compound, space group, theory, thermal expansion coefficient along the a axis at 300 K [ppm/°C], αb (300 K) [ppm/°C], linear thermal expansion coefficient along the c axis at 300 K [ppm/°C]
aluminium tetraoxycarbide, Cmc21, DFT-r2SCAN, 2.9, 0.9, 1.9
Bi2OS2, P4/nmm, r2SCAN+rVV10, 16.0, 16.0, 13.1